DFT results

| formula | symmetry | system | theory | remark | result | lab value |
|---|---|---|---|---|---|---|
| Ca2SnTe3 | Immm, no. 71 | [010] axis strained uniaxially by -2% | PET-OMAD-S (machine-learned potential) | - | mean atomic volume 30.8 Å³ per atom | - |
| Sc3IrGa2 | P4/mmm, no. 123 | - | r2SCAN meta-GGA | - | D(EF) with spin-orbit interaction 0.41 per eV per atom | - |
| CaYTiPt2 | I-4m2, no. 119 | - | r²SCAN+SOC | - | mean atomic volume 22.9 Å³ per atom | - |
| KIO4 | I4_1/a, no. 88 | - | r2SCAN meta-GGA | of the electrons alone, at long wavelengths | RI 1.62; birefringence Δn 0.0311 | refractive index = 1.6205 (tetragonal, at 589 nm) |
| InGa2Sb3 | C2/m, no. 12 | - | HSE06 hybrid DFT | - | calculated direct band gap 0.424 eV | - |
| Ba2IrAl | R3m, no. 160 | - | DFT (PBEsol) | - | N(E) within ~0.2 eV of EF 0.978 states/eV per atom; mean magnitude of the group velocity on the Fermi surface 2.355 10⁵ m/s; G_VRH 5.16 GPa; VRH-averaged elastic modulus E 14.25 GPa; elastic constant C11 47.81 GPa; elastic constant C12 35.49 GPa | - |
| Y2Si4CN6 | P21/c | at 600 K | r2SCAN meta-GGA | - | lattice thermal conductivity κL 2.1 W m⁻¹ K⁻¹; κL (isotopically pure) 2.2 W m⁻¹ K⁻¹; phonon thermal conductivity κph in grains of size 100 nm 2.0 W m⁻¹ K⁻¹; lattice thermal diffusivity αL 0.70 mm²/s; volumetric heat capacity at constant volume 3.06 MJ/(m³ K); mode-heat-capacity-weighted average anharmonic linewidth as a percentage of frequency 3.0 | - |
| Co2FeO4 | Imma, no. 74 | - | r²SCAN+U | - | B0 186 GPa | - |
| Rb2CaInBr5 | Cmc2_1, no. 36 | - | r²SCAN+rVV10 | - | Rb 4p electron count per atom (filled states) 6.0; VBM-referenced center of mass of the occupied Rb 4p partial DOS -10.53 eV; In 5s electron count per atom (filled states) 1.9; VBM-referenced center of mass of the occupied In 5s partial DOS -2.60 eV; In 5p electron count per atom (filled states) 0.9; Br 4p electron count per atom (filled states) 5.7 | - |
| Ba2IrGe | R3m, no. 160 | - | r²SCAN+rVV10 | - | K/G 3.49; longitudinal speed of sound 2.24 km/s; shear sound velocity 1.02 km/s; Debye velocity 1.15 km/s; Debye characteristic temperature 103 K; κ_min 0.22 W m⁻¹ K⁻¹ | - |
| Ag5BiF8 | I-4, no. 82 | - | r2SCAN meta-GGA | - | maximum polar-mode LO frequency ωLO 342 cm^-1 | - |
| TiH2I3 | P63/mmc | - | r²SCAN+U+rVV10 | - | mean atomic spin moment of titanium including its induced spin density 1 μ_B | - |